Formula, Space group, Method, Result
Mg4SSe3, R3m, PET-OMat-S (machine-learned potential), "unit cell volume (hexagonal axes, 24 atoms) 623.2 Å³; volume per atom 25.97 Å³"
Li2La2V3O10, I4/mmm, r2SCAN+U, unit cell volume (34 atoms) 372.0 Å³; volume per atom 10.94 Å³
thortveitite-type Mn2V2O7, -, r2SCAN, unit cell volume 272.5 Å³; number of atoms in the cell 22
MgTiO3, Pm-3m, SevenNet-l3i5+D3(BJ) (machine-learned potential), unit cell volume 55.70 Å³; number of formula units Z 1; volume per atom 11.14 Å³
RbLiTa2O6, Fm-3m, AM05, unit cell volume (40 atoms) 503.5 Å³
HfNb3S2, P4mm, r2SCAN+rVV10, unit cell volume (Z = 1) 105.8 Å³
ZnTiF6, Fm-3m, PET-MAD-S 1.6 (machine-learned potential), unit cell volume 466.1 Å³; number of atoms in the cell 32
FeRuF6, R-3, r2SCAN+rVV10, "unit cell volume (hexagonal axes, 24 atoms) 287.5 Å³"